{"formula": "Ag4CuAl3", "sg": "P2/m", "xc": "EAM (force field)", "volume of the conventional unit cell (8 atoms) [Å³]": 130.5}